Computed values

r²SCAN run on Co47Fe30P23 amorphous alloy (remark: a learned potential made the glass) finished: density = 7.622 g/cm3, average atomic coordination = 12.0, average nearest-neighbor bond length = 2.510 Å, energy of formation = -0.163 eV per atom
HSE06 run on orthorhombic Bi2SnIn2Ca (space group Pmc2_1, No. 26) finished: theoretical Eg^SOC = 0.00 eV